With PBEsol, we obtain for C15 LuFe2 in Fd-3m, #227 a volume of the unit cell of 343.4 Å³, a number of formula units Z of 8 and a volume per atom of 14.31 Å³.
With r²SCAN, we obtain for MgAs2O6 in P-31m, #162 a unit cell volume (Z = 1) of 89.64 Å³.
Calculations on Ba6NiCu in P-31c, #163 with SevenNet-l3i5 (machine-learned potential) yield a unit cell volume (Z = 2) of 837.1 Å³ and a volume per atom of 52.32 Å³.
With r²SCAN, we obtain for In2BAs3 in P3m1 a unit cell volume of 141.5 Å³ and a number of formula units Z of 1.
Calculations on RbMgF3 in Pm-3m, #221 with LDA yield a conventional cell volume (5 atoms) of 63.21 Å³.
With r²SCAN, we obtain for MgHgTe2 in P3m1, #156 a conventional cell volume of 138.7 Å³ and a number of formula units Z of 1.
With r²SCAN, we obtain for Ta4Nb4V in I4/mmm, #139 a cell volume V (Z = 2) of 317.9 Å³.
Calculations on Mg3FeSi2O8 in Pmc21, #26 with PBEsol yield a conventional cell volume (Z = 2) of 293.2 Å³.
With PET-MAD-S 1.6 (machine-learned potential), we obtain for AlBNP in Pmm2 (remark: doubtful: it relaxed to a cell whose proportions differ from the given one's by over 8%) a conventional cell volume of 45.24 Å³ and a number of formula units Z of 1.
Calculations on Pb2ZrSnO6 in P4/mmm, #123 with PBEsol yield a conventional cell volume of 138.8 Å³ and a number of atoms in the cell of 10.
With r2SCAN+rVV10, we obtain for TlPuSe2 in R-3m a cell volume V (hexagonal axes, 12 atoms) of 358.8 Å³ and a volume per atom of 29.90 Å³.
With mBEEF, we obtain for BaRuAs in P4/nmm, #129 a cell volume of 174.3 Å³, a number of atoms in the cell of 6 and a volume per atom of 29.04 Å³.
Calculations on SrCaAuN in Cmcm with r²SCAN yield a conventional cell volume of 345.9 Å³, a number of formula units Z of 4 and a volume per atom of 21.62 Å³.
With r2SCAN+rVV10, we obtain for Mn2VTe5 in P-1, #2 a conventional cell volume of 825.9 Å³ and a number of formula units Z of 4.
Calculations on ZrW2MoN4 in P3m1, #156 with PBEsol yield a unit cell volume of 82.97 Å³ and a number of atoms in the cell of 8.
With r2SCAN+SOC, we obtain for TiB in Pnma, #62 a unit cell volume of 84.74 Å³, a number of atoms in the cell of 8 and a volume per atom of 10.59 Å³.
With PBEsol, we obtain for cubic PbHfO3 in Pm-3m, #221 a volume of the unit cell (Z = 1) of 69.28 Å³ and a volume per atom of 13.86 Å³.
With r²SCAN, we obtain for RhSnSb in P21/c, #14 a unit-cell volume of 260.6 Å³ and a number of formula units Z of 4.
Calculations on Li3Tl2 in R-3m, #166 with r²SCAN yield a volume of the unit cell (hexagonal axes, 15 atoms) of 294.6 Å³ and a volume per atom of 19.64 Å³.
With r²SCAN, we obtain for ZnTiSb(PO4)3 in R3c a cell volume V (hexagonal axes) of 1317 Å³ and a number of formula units Z of 6.
With PBEsol, we obtain for PbSn in Pmna a conventional cell volume of 304.2 Å³ and a number of atoms in the cell of 8.
With r²SCAN, we obtain for Cu2ZnCl4 in I-42m, #121 a unit cell volume (Z = 2) of 302.9 Å³ and a volume per atom of 21.64 Å³.
Calculations on BaSrHfTiO6 in Pmmm with PBE yield a volume of the unit cell (10 atoms) of 136.6 Å³ and a volume per atom of 13.66 Å³.
Calculations on ZrPt8 in I4/mmm, #139 with HSE06 yield a unit cell volume of 280.2 Å³ and a number of atoms in the cell of 18.